At the r²SCAN level, KBe2PH2 (Cmcm) shows a volume of 15.0 Å³ per atom. According to r²SCAN, Zr<sub>4</sub>CNS<sub>2</sub> (P-3m1) has a bulk modulus of 174 GPa. At the HSE06 level, K3Pm2DyTe6 (C2/m) (remark: 4f levels left out) shows a calculated band gap of 1.87 eV. At the r2SCAN and HSE06 level, BaCu<sub>4</sub>TiO(PO<sub>4</sub>)<sub>4</sub> (P42<sub>1</sub>2) shows a strongest infrared line of 1027 cm-1, a strongest infrared line's intensity of 6280 km/mol, a total infrared intensity of 21195 km/mol and a highest polar longitudinal frequency of 1189 cm-1. According to r²SCAN, P<sub>S</sub> (next to 4 Zn) in Mg<sub>2</sub>Zn<sub>3</sub>S<sub>4</sub>Se (I-4m2) (1 in 12) has a lattice constant a of 3.945 Å, a lattice constant c of 27.59 Å, a mean distance from the doped site to its 4 nearest neighbours of 2.349 Å and a change in volume per atom of 0.379 %. According to PET-MAD, harmonic, on a structure that the potential relaxed and DFT didn't, BiTiO3 (Fd-3m) has a lowest optical phonon at Γ (negative if imaginary) by a learned potential of -143 cm⁻¹, a highest phonon at Γ without the LO shift by a learned potential of 766 cm⁻¹, a lowest phonon among the waves that double the cell (negative if imaginary) by a learned potential of -114 cm⁻¹, a most imaginary phonon (negative, or 0 if there is none) by a learned potential of -143 cm⁻¹ and a top of the phonon spectrum by a learned potential of 781 cm⁻¹. At the r2SCAN+U level, Li<sub>2</sub>MnP<sub>2</sub>O<sub>7</sub> (P2<sub>1</sub>/c) shows a hole mass (along b) of 9.2 m_e, a hole mass (at 4° from c) of 16 m_e and a hole mass (at 4° from the normal to the bc plane) of 17 m_e. At the r2SCAN with HSE06 band edges level, Si<sub>N</sub> in Be<sub>2</sub>PN<sub>3</sub> (Cmc2<sub>1</sub>) (site 4a at 0 0.35 0.86) (remark: further charges may be stable) shows a zero phonon line (hole capture at charge -1) of 3.76 eV.